{"formula": "amorphous iron-cobalt-boron (50 at.% Fe, 38 at.% Co and 12 at.% B)", "xc": "r2SCAN", "remark": "a learned potential made the glass", "specific mass [g cm⁻³]": 7.91}